DFT results

compound  space group  theory  remark  magnetic moment per formula unit [μB]
Fe₃(P₂O₇)₂  P1, triclinic  r2SCAN+U  -  4.00
Pd9Ni2Te  P4/mmm  DFT-PBEsol  another spin order may be lower  2.91
nickel phosphorus triselenide  C2/m, monoclinic  DFT (LDA)  not the ground state  0.54
CsK2Mn3(P2O7)2Cl  P2/c  r2SCAN+U  -  0.00